{"formula": "BiCdO2Cl", "sg": "P21/m", "xc": "r²SCAN+rVV10 and r²SCAN", "position of the strongest infrared absorption band [cm^-1]": 310, "band strength A of the most intense IR absorption [km/mol]": 1292, "total infrared intensity [km/mol]": 3037, "maximum polar LO phonon wavenumber [cm^-1]": 580}
{"formula": "Sc(NH₃)Br₃ (011)", "sg": "#2", "case": "2 H termination above Br, from the bulk band edges", "xc": "DFT-HSE06", "surface electron affinity (EA) [eV]": 2.93}
{"formula": "Ru₂Ge₃", "sg": "#60", "case": "absolute temperature 300 K", "xc": "DFT-r2SCAN", "phononic part of the thermal conductivity for heat flow along the crystallographic a axis [W/m·K]": 2.4, "lattice thermal conductivity along [010] [W/m·K]": 2.6, "lattice part of the thermal conductivity along c [W/m·K]": 3.2}
{"formula": "Ru2PdZn9", "sg": "P4/mmm", "xc": "DFT-r2SCAN", "DOS at EF [per eV per atom]": 0.50}